First-principles data

We ran DFT-r2SCAN on MgAg3Ga6 (Cmc21) and found that its electrons per atom (filled shells, Ag 4d) is 9.7, its band centre from the Fermi level (filled shells, Ag 4d) is -5.54 eV, its electrons per atom (filled shells, Ga 4s) is 1.3, its band centre from the Fermi level (filled shells, Ga 4s) is -5.87 eV, its electrons per atom (filled shells, Ga 4p) is 2.2 and its band centre from the Fermi level (filled shells, Ga 4p) is -3.65 eV.

We ran DFT-r2SCAN on AlInBa6 (I4/mmm, #139) and found that its electrons per atom (filled shells, Al 3p) is 2.9 and its band centre from the Fermi level (filled shells, Al 3p) is -0.94 eV.